At the r2SCAN meta-GGA level, AlCaLiN2 (Pmc2_1, no. 26) shows a volume of the conventional unit cell (Z = 4) of 221.2 Å³.
According to r²SCAN+rVV10, MgRb2Te4 (I-42d, no. 122) has a volume of the conventional unit cell of 1184 Å³ and a number of atoms in the cell of 28.